Calculated properties

MACE-MPA-0 (machine-learned potential) run on CdAl4P4S (space group R3m) finished: cell volume (hexagonal axes) = 648.6 Å³, number of formula units Z = 3, volume per atom = 21.62 Å³
PBEsol run on Zr5N4 (zirconium nitride) (space group R-3m, rhombohedral) finished: cell volume (hexagonal axes, Z = 3) = 354.0 Å³, volume per atom = 13.11 Å³
PET-MAD-S 1.6 (machine-learned potential) run on Cs2Mg2PSb (space group P4mm, tetragonal) finished: cell volume (6 atoms) = 194.2 Å³
r2SCAN run on intermetallic Ir3CuZn4 (space group I4/mmm, tetragonal) finished: cell volume (Z = 2) = 213.0 Å³